DFT results

crystal; space group; case; method; remark; result
CuBiLa2S5; Pnma, no. 62; -; r2SCAN + spin-orbit coupling; The undoped crystal's own electrons and holes change the coefficient by 10 μV/K or more up to 10¹⁸ per cm³ at 900 K, and the second set's often at heavier doping and lower temperature too. Those values hang on the gap, and on giving electrons and holes the same relaxation time. r2SCAN usually makes a gap too narrow. HSE06 gives these bands a gap of 1.56 eV; "intrinsic Saa(600 K) -67 μV/K; intrinsic Saa(900 K) -20 μV/K; Seebeck tensor component Sbb at 600 K without doping -589 μV/K; Seebeck tensor component Sbb at 900 K without doping -434 μV/K; Seebeck coefficient along c at zero doping and T = 600 K -164 μV/K; Seebeck coefficient along c at zero doping and T = 900 K -188 μV/K"
Nb3Bi5O15; Pnc2, no. 30; -; r2SCAN meta-GGA; -; "powder d_eff 5.16 pm/V; largest nonlinear optical coefficient d with fundamental and second harmonic polarised in the same direction 9.72 pm/V; Miller δ 0.053 pm/V"
Ca2Pd4InAs3; P-4m2; -; r2SCAN meta-GGA; -; "real part of the dielectric function at 633 nm -6.8; Im(ε) at 633 nm 9.6"
LuNaS2; R-3m, no. 166; positive charge carriers (holes); HSE06 + spin-orbit coupling; -; "Seebeck coefficient S at T = 900 K and doping concentration 1e+18 cm⁻³ 711 μV/K; Seebeck coefficient S at T = 900 K and doping concentration 1e+19 cm⁻³ 513 μV/K; Seebeck coefficient S at T = 900 K and doping concentration 1e+20 cm⁻³ 322 μV/K; Seebeck coefficient S at T = 900 K and doping concentration 1e+21 cm⁻³ 158 μV/K"
SrBaRbO6I; R3, no. 146; -; r2SCAN+D3(BJ); "doubtful; without LO-TO splitting"; top zone-centre optical mode 705 cm⁻¹
ZnAuCuNb; P4mm, no. 99; -; r2SCAN meta-GGA; -; formation energy per atom -0.12 eV atom⁻¹
Y4N2SeS2; C2/m, no. 12; for T = 300 K; r2SCAN meta-GGA; -; "ω at 50% κph accumulation (100 nm grains) 85 cm⁻¹; ω at 90% κph accumulation (100 nm grains) 200 cm⁻¹"
Na2LiBO3; C2; -; r2SCAN meta-GGA; -; "electron effective mass at 21° from [101] 0.47 mₑ; electron mass parallel to the b-axis 0.56 mₑ; electron effective mass at 5° from [10−1] 0.59 mₑ"